BaSrTi2O6 (P4/mmm, No. 123) was studied in DFT (LDA), where its unit cell volume (10 atoms) equals 119.0 Å³. Within DFT (PBEsol), fcc Ir is found to have a unit-cell volume of 56.19 Å³ and a number of atoms in the cell of 4. Within DFT (r2SCAN), cubic Ca2Sn (Fm-3m, No. 225) is found to have a cell volume V of 429.3 Å³ and a number of atoms in the cell of 12. Sr2Pt3GaSi4 (P-4m2, No. 115) was studied in DFT (r2SCAN), where its unit-cell volume (Z = 1) equals 184.9 Å³.